Computed values

| Compound | Symmetry | Case | measured | Theory | Remark | Electron effective mass m* [m0] |
|---|---|---|---|---|---|---|
| C38H22 | P21/c | at 0.5 GPa | - | r²SCAN | doubtful | 2.96 |
| orthorhombic K2Cd2(SO4)3 | - | - | - | r²SCAN | - | 0.57 |
| CH4As2Te | P21/c | - | - | r²SCAN+D3(BJ) | - | 1.03 |
| h-tungsten trioxide | P6/mmm | - | WO3 (P21/c): electron mass 0.9 m_e (298 K, approximate value) | HSE06 | - | 0.28 |
| K3NdAc2Te6 | C2/m | - | - | r²SCAN+rVV10 | - | 0.51 |
| ordered GaP0.75As0.25 | R3m | - | - | HSE06 | - | 0.31 |
| Pb6HgSTe6 | R3m | - | - | r²SCAN-L | - | 0.39 |
| C6H16Br6N4O4Re | P-1 | - | - | r²SCAN+rVV10 | - | 6.00 |
| Cs2TlSb2Cl9 | P-3m1 | - | - | r²SCAN+rVV10 | - | 0.73 |
| Sr2RuH6 | Fm-3m | - | - | r²SCAN | - | 0.76 |
| strontium molybdate | I41/amd | - | - | r²SCAN | doubtful: two programs disagree under PBEsol | 1.22 |
| acetonitrile | Cmc21 | at 3 GPa | - | r²SCAN+D3(BJ) | - | 0.97 |